Computed values

At the r2SCAN level, Ag4Te3S8 (R-3m) shows a σ_abs/V for a small spherical nanoparticle in water at λ = 400–700 nm of 8.2 μm²/μm³ and a σ_abs/V for a small spherical nanoparticle in water at λ = 700–1350 nm of 2.2 μm²/μm³.
According to r2SCAN, Pa5Zr (C2/m, no. 12) has a σ_abs/V for a small spherical nanoparticle in water at λ = 400–700 nm of 9.2 μm²/μm³ and a σ_abs/V for a small spherical nanoparticle in water at λ = 700–1350 nm of 1.9 μm²/μm³.
According to r2SCAN, NiZn2 (Cmcm, no. 63) has a σ_abs/V for a small spherical nanoparticle in water at λ = 400–700 nm of 17 μm²/μm³ and a σ_abs/V for a small spherical nanoparticle in water at λ = 700–1350 nm of 5.2 μm²/μm³.
At the r2SCAN+rVV10 level, Ag3Te2 (P-421m, no. 113) shows a σ_abs/V for a small spherical nanoparticle in water at λ = 400–700 nm of 8.8 μm²/μm³ and a σ_abs/V for a small spherical nanoparticle in water at λ = 700–1350 nm of 14 μm²/μm³.
According to r2SCAN, Sr2CuAl (Amm2, no. 38) has a σ_abs/V for a small spherical nanoparticle in water at λ = 400–700 nm of 37 μm²/μm³ and a σ_abs/V for a small spherical nanoparticle in water at λ = 700–1350 nm of 6.3 μm²/μm³.
According to r2SCAN, Ca2Zn2Si3 (Cmcm, no. 63) has a σ_abs/V for a small spherical nanoparticle in water at λ = 400–700 nm of 11 μm²/μm³ and a σ_abs/V for a small spherical nanoparticle in water at λ = 700–1350 nm of 5.3 μm²/μm³.
At the r2SCAN level, Tb5NiPb3 (P63/mcm) shows a σ_abs/V for a small spherical nanoparticle in water at λ = 400–700 nm of 16 μm²/μm³ and a σ_abs/V for a small spherical nanoparticle in water at λ = 700–1350 nm of 6.4 μm²/μm³.
According to r2SCAN, MnFeAl2 (I4/mmm) has a σ_abs/V for a small spherical nanoparticle in water at λ = 400–700 nm of 13 μm²/μm³ and a σ_abs/V for a small spherical nanoparticle in water at λ = 700–1350 nm of 4.4 μm²/μm³.